Computed values

InGaAs2(112) [P-4m2] [zincblende (110)] with a PdSi(101) [Pnma] overlayer / r2SCAN+rVV10 with HSE06 band edges (remark: this method failed a lab check: a barrier's change between two metals on one substrate) / Ec − EF at the interface: 0.13 eV / EF − Ev at the interface: 0.43 eV
Sc contact to AlSb(001) / r2SCAN with HSE06 band edges (remark: this method failed a lab check: a barrier's change between two contacts on one III–V crystal; this method failed a lab check: a barrier's change between two nitrides or other such compounds on Si or Ge) / Ec − EF at the interface: 0.548 eV / EF − Ev at the interface: 1.02 eV
TiAl contact to CdTe(110) / r2SCAN with HSE06 band edges (remark: this method failed a lab check: a barrier's change between two contacts on one III–V crystal; this method failed a lab check: a barrier's change between two nitrides or other such compounds on Si or Ge) / Ec − EF at the interface: -0.0256 eV / EF − Ev at the interface: 1.27 eV
RhGe on Si(110) / r2SCAN with HSE06 band edges / Ec − EF at the interface: 0.63 eV / EF − Ev at the interface: 0.49 eV
GaSe(0001) [P-6m2] with a SrPd2(111) [Fd-3m] overlayer / r2SCAN+rVV10 with HSE06 band edges (remark: this method failed a lab check: a barrier's change between two metals on one substrate) / Ec − EF at the interface: 0.16 eV / EF − Ev at the interface: 1.62 eV
PdTe2 on 4H-SiC(0001) / r2SCAN with HSE06 band edges (remark: this method failed its lab check) / Ec − EF at the interface: 1.18 eV / EF − Ev at the interface: 1.96 eV
AlGaN2(010) [Pmc21] [wurtzite (10-10)] with a Mo(100) [Im-3m] overlayer / r2SCAN+rVV10 with HSE06 band edges (remark: this method failed a lab check: a barrier's change between two metals on one substrate) / Ec − EF at the interface: 1.55 eV / EF − Ev at the interface: 2.84 eV
TiSi on Si(001) / r2SCAN with HSE06 band edges / Ec − EF at the interface: 0.469 eV / EF − Ev at the interface: 0.650 eV
BaTiO3(11-20) [R3m] with a Cr2AlC(10-10) [P63/mmc] overlayer / r2SCAN+rVV10 with HSE06 band edges (remark: this method failed a lab check: a barrier's change between two metals on one substrate) / Ec − EF at the interface: 0.22 eV / EF − Ev at the interface: 3.44 eV
TiN on InGaP2(001) / r2SCAN with HSE06 band edges (remark: this method failed a lab check: a barrier's change between two contacts on one III–V crystal; this method failed a lab check: a barrier's change between two nitrides or other such compounds on Si or Ge) / Ec − EF at the interface: 0.96 eV
Mo5Si3 contact to AlN(10-10) / r2SCAN with HSE06 band edges (remark: this method failed its lab check) / Ec − EF at the interface: 2.44 eV / EF − Ev at the interface: 3.16 eV
Ag2ZnSnS4(110) [I-42m] with a PdAs2(100) [Pa-3] overlayer, coincidence cell 2 / r2SCAN+rVV10 with HSE06 band edges (remark: this method failed a lab check: a barrier's change between two metals on one substrate) / Ec − EF at the interface: 0.000629 eV / EF − Ev at the interface: 1.32 eV
Ir contact to AlP(110) / r2SCAN with HSE06 band edges (remark: this method failed a lab check: a barrier's change between two contacts on one III–V crystal; this method failed a lab check: a barrier's change between two nitrides or other such compounds on Si or Ge) / Ec − EF at the interface: 0.48 eV / EF − Ev at the interface: 1.78 eV
Au contact to Cd2SeTe(110) / r2SCAN with HSE06 band edges (remark: this method failed a lab check: a barrier's change between two contacts on one III–V crystal; this method failed a lab check: a barrier's change between two nitrides or other such compounds on Si or Ge) / Ec − EF at the interface: 0.0968 eV / EF − Ev at the interface: 1.00 eV
NaHF2(01-12) [R-3m] with a NiAl(110) [Pm-3m] overlayer / r2SCAN+rVV10 with HSE06 band edges (remark: this method failed a lab check: a barrier's change between two metals on one substrate) / Ec − EF at the interface: 3.10 eV / EF − Ev at the interface: 6.31 eV
Cu contact to ZnS(001) / r2SCAN with HSE06 band edges (remark: this method failed a lab check: a barrier's change between two contacts on one III–V crystal; this method failed a lab check: a barrier's change between two nitrides or other such compounds on Si or Ge) / Ec − EF at the interface: 1.45 eV / EF − Ev at the interface: 1.91 eV [observed: Cu on ZnS: Schottky barrier for electrons 1.75 eV (300 K, n-type)]